Calculated properties

Within HSE06 hybrid DFT, a hydrogen interstitial defect (H<sub>i</sub>) in trigonal Li<sub>3</sub>HoSb<sub>2</sub> in #164 (remark: 4f levels left out) is found to have a transition level above valence band (0/-1) of 0.00 eV and a transition level below conduction band (0/-1) of 0.14 eV.

Within HSE06 hybrid DFT, Cu vacancy in CuHgSeBr in Pmma (remark: further charges may be stable) is found to have a transition level above valence band (0/-1) of 0.11 eV and a transition level below conduction band (0/-1) of 1.71 eV.

Within r2SCAN+rVV10 with HSE06 band edges, a selenium vacancy (V<sub>Se</sub>) in orthorhombic ordered BaSe<sub>0.25</sub>S<sub>0.75</sub> in #65 (remark: further charges may be stable) is found to have a transition level above valence band (+2/+1) of 1.60 eV, a transition level below conduction band (+2/+1) of 1.39 eV, a transition level above valence band (+1/0) of 2.91 eV and a transition level below conduction band (+1/0) of 0.08 eV.

Within r2SCAN with HSE06 band edges, silicon substituting for gallium (Si<sub>Ga</sub>) in orthorhombic Ga<sub>2</sub>Al<sub>2</sub>As<sub>2</sub>O<sub>9</sub> in #55 is found to have a transition level above valence band (+1/0) of 3.33 eV and a transition level below conduction band (+1/0) of 1.67 eV.

Within r2SCAN with HSE06 band edges, a platinum antisite on the magnesium site (Pt<sub>Mg</sub>) in monoclinic Mg<sub>2</sub>Pt<sub>3</sub>O<sub>8</sub> in #12 is found to have a transition level above valence band (+2/+1) of 0.19 eV, a transition level below conduction band (+2/+1) of 2.85 eV, a transition level above valence band (+1/0) of 1.30 eV, a transition level below conduction band (+1/0) of 1.74 eV, a transition level above valence band (0/-2) of 2.37 eV and a transition level below conduction band (0/-2) of 0.67 eV.

Mg on Hf's site next to Sn on Hf's site in monoclinic HfO2 in P21/c was studied in r2SCAN meta-GGA, where its transition level above valence band (0/-2) equals 0.58 eV and its transition level above valence band (-2/-4) equals 4.06 eV.

Aluminum substituting for zinc (Al<sub>Zn</sub>) in tetragonal ordered ZnTe<sub>0.5</sub>Se<sub>0.5</sub> in #115 was studied in HSE06 hybrid DFT, where its transition level above valence band (+1/0) equals 1.97 eV and its transition level below conduction band (+1/0) equals 0.02 eV.

Within r2SCAN with HSE06 band edges, oxygen substituting for sulfur (O<sub>S</sub>) in tetragonal BiGa<sub>2</sub>S<sub>4</sub> in #126 (remark: further charges may be stable) is found to have a transition level above valence band (+2/0) of 0.38 eV and a transition level below conduction band (+2/0) of 2.92 eV.

The phosphorus-lanthanum pair (P<sub>Si</sub>–La<sub>Hf</sub>) in tetragonal HfSiO<sub>4</sub> in #141 was studied in PBE0, where its transition level above valence band (+1/0) equals 0.42 eV and its transition level above valence band (0/-2) equals 6.33 eV.

Within r2SCAN+rVV10 with HSE06 band edges, the zirconium self-interstitial (Zr<sub>i</sub>) in rhombohedral ZrNBr in #166 (remark: further charges may be stable) is found to have a transition level above valence band (+4/+3) of 0.89 eV, a transition level below conduction band (+4/+3) of 1.48 eV, a transition level above valence band (+3/+2) of 2.00 eV and a transition level below conduction band (+3/+2) of 0.36 eV.

Within r2SCAN with HSE06 band edges, aluminum substituting for zinc (Al<sub>Zn</sub>) in monoclinic CuZnGaSe<sub>3</sub> in #8 is found to have a transition level above valence band (+1/0) of 1.18 eV and a transition level below conduction band (+1/0) of 0.01 eV.

Within HSE06 hybrid DFT, a scandium antisite on the copper site (Sc<sub>Cu</sub>) in trigonal CuScS<sub>2</sub> in #156 is found to have a transition level above valence band (+2/+1) of 1.39 eV and a transition level below conduction band (+2/+1) of 0.51 eV.

Within HSE06 hybrid DFT, the silicon self-interstitial (Si<sub>i</sub>) in monoclinic Ca<sub>5</sub>Si<sub>2</sub>N<sub>6</sub> in #12 is found to have a transition level above valence band (+1/0) of 1.95 eV, a transition level below conduction band (+1/0) of 1.77 eV, a transition level above valence band (0/-1) of 2.35 eV, a transition level below conduction band (0/-1) of 1.37 eV, a transition level above valence band (-1/-2) of 3.04 eV and a transition level below conduction band (-1/-2) of 0.68 eV.

A sulfur vacancy (V<sub>S</sub>) in triclinic ordered GeSe<sub>0.25</sub>S<sub>0.75</sub> in #2 (Wyckoff position 2i (0.3, 0.81, 0.85)) was studied in DD-RSH-CAM (remark: further charges may be stable), where its transition level above valence band (+2/0) equals 0.56 eV, its transition level below conduction band (+2/0) equals 1.06 eV, its transition level above valence band (0/-2) equals 0.87 eV and its transition level below conduction band (0/-2) equals 0.75 eV.

Carbon substituting for nitrogen (C<sub>N</sub>) in amorphous AlN (averaged over sites) was studied in r2SCAN meta-GGA (remark: the same calculation in HSE06 failed its lab check in oxides; a learned potential made the glass), where its transition level above valence band (+2/+1) equals 0.14 eV, its transition level above valence band (+1/0) equals 0.65 eV, its transition level above valence band (0/-1) equals 0.93 eV, its transition level above valence band (+2/0) equals 0.40 eV and its transition level above valence band (+1/-1) equals 0.79 eV.

F on N's site in amorphous Hf2Si2O5N2 (mean over sites) was studied in r2SCAN meta-GGA (remark: the same calculation in HSE06 failed its lab check in oxides; a learned potential made the glass), where its transition level above valence band (+2/+1) equals 2.29 eV, its transition level above valence band (+1/0) equals 1.86 eV, its transition level above valence band (0/-1) equals 3.30 eV, its transition level above valence band (+2/0) equals 2.08 eV and its transition level above valence band (+1/-1) equals 2.58 eV.

Within HSE06 hybrid DFT, titanium substituting for tantalum (Ti<sub>Ta</sub>) in monoclinic Ta<sub>2</sub>O<sub>3</sub>(TeO<sub>3</sub>)<sub>2</sub> in #14 (atomic position 4e: 0.37, 0.0, 0.6) is found to have a transition level above valence band (+2/+1) of 1.02 eV, a transition level below conduction band (+2/+1) of 3.66 eV, a transition level above valence band (+1/-1) of 1.04 eV, a transition level below conduction band (+1/-1) of 3.64 eV, a transition level above valence band (-1/-2) of 4.47 eV and a transition level below conduction band (-1/-2) of 0.20 eV.

Barium substituting for cesium (Ba<sub>Cs</sub>) in beta-Cs<sub>2</sub>I<sub>4</sub>O<sub>11</sub> (atomic position 4e: 0.12, 0.25, 0.06) was studied in HSE06 hybrid DFT, where its transition level above valence band (+1/-1) equals 2.71 eV and its transition level below conduction band (+1/-1) equals 1.62 eV.

Lanthanum substituting for calcium (La<sub>Ca</sub>) in trigonal CaMg<sub>2</sub>As<sub>2</sub> in #164 was studied in r2SCAN with HSE06 band edges, where its transition level above valence band (+1/0) equals 1.88 eV and its transition level below conduction band (+1/0) equals 0.03 eV.

Within r2SCAN+rVV10 with HSE06 band edges, Cd on Se's site in CdSe in P63mc (site 2b at 1/3 2/3 0.44) (remark: further charges may be stable) is found to have a transition level above valence band (+2/0) of 1.26 eV and a transition level below conduction band (+2/0) of 0.29 eV.

The zirconium self-interstitial (Zr<sub>i</sub>) in triclinic ordered Hf<sub>0.75</sub>Zr<sub>0.25</sub>O<sub>2</sub> in #2 was studied in HSE06 hybrid DFT, where its transition level above valence band (+4/+3) equals 3.03 eV, its transition level below conduction band (+4/+3) equals 2.48 eV, its transition level above valence band (+3/+2) equals 3.66 eV, its transition level below conduction band (+3/+2) equals 1.85 eV, its transition level above valence band (+2/+1) equals 4.12 eV and its transition level below conduction band (+2/+1) equals 1.39 eV.

Within HSE06 hybrid DFT, Al on Si's site in BeSiAsP in Cc is found to have a transition level above valence band (0/-1) of 0.05 eV and a transition level below conduction band (0/-1) of 1.66 eV.

A nitrogen vacancy (V<sub>N</sub>) in tetragonal ZnBeSi<sub>2</sub>N<sub>4</sub> in #82 was studied in DD-RSH-CAM (remark: further charges may be stable), where its transition level above valence band (+3/+1) equals 1.16 eV, its transition level below conduction band (+3/+1) equals 4.43 eV, its transition level above valence band (+1/0) equals 4.23 eV, its transition level below conduction band (+1/0) equals 1.37 eV, its transition level above valence band (0/-1) equals 4.95 eV and its transition level below conduction band (0/-1) equals 0.65 eV.

Interstitial H in Sn2O3 in R-3 was studied in HSE06 hybrid DFT, where its transition level above valence band (+1/-1) equals 2.06 eV and its transition level below conduction band (+1/-1) equals 1.16 eV.